formula & space group & case & theory & result \\
\hline
NbV & Pm3̄m & - & r2SCAN & NN Nb–V separation 2.75 angstrom \\
Ca4SbBr5 & Cmmm & temperature: 300, bands: hse06, carriers: holes, doping: 19 & strained cells' stresses (r²SCAN+rVV10) & longitudinal elastic stiffness given to AMSET 49 GPa \\
V₂PtN & P6₃/mmc & - & r2SCAN & calculated Eg (with SOC) 0.00 eV \\
YFeGa & C2/m & - & r2SCAN & closest Fe–Fe contact distance 2.42 angstrom; NN Fe–Ga separation 2.45 angstrom; NN Y–Fe separation 2.68 angstrom \\
Rb2SBr4 & I4/mmm & +3% shear strain between [100] and [001] & PBEsol0 & calculated E_gap 3.80 eV \\
K₂AgRhCl₆ & Fm3̄m & - & r2SCAN & ΔEf -1.37 eV/atom \\
Y₂AgAu₄Al₃ & P4̄m2 & - & r2SCAN & calculated E_gap 0.00 eV \\
Fr₂NiH₄ & I4/mmm & at 4.5 GPa & HSE06+BSE & binding energy of the lowest Q = 0 exciton 1.523 eV; energy of the first bright exciton 2.198 eV; energy at which optical absorption first reaches 10 per micrometre 2.191 eV \\